Simulation summary

In2CrF6 (P-1) by r2SCAN+U → number of 2p electrons per fluorine atom in filled states 5.6, occupied F 2p band centre relative to the VBM -6.05 eV
V2CrGe6 (C222) by DFT-r2SCAN → number of 4p electrons per germanium atom in filled states 2.7, band center ε_4p − EF of occupied Ge states -4.53 eV